Compound & Space group & Theory & Photon energy hν at the 1 per micron onset of direct absorption [eV] & Calculated absorption edge offset above Eg [eV] & Photon energy hν at the 10 per micron onset of direct absorption [eV] & α at 589 nm (direct transitions only) [per μm] & Theoretical maximum power conversion efficiency of a 0.5 μm thick solar cell from direct absorption [%] \\
\hline
monoclinic ZnNa2GeO4 & No. 7 & r2SCAN shifted to the HSE06 gap & 4.64 & 0.08 & 5.15 & 0.00 & 0.0 \\
triclinic C12H24Ca2CoN6O24 & No. 2 & r2SCAN+U+rVV10 shifted to the HSE06 gap & 3.93 & 0.33 & 3.98 & 0.00 & 0.2 \\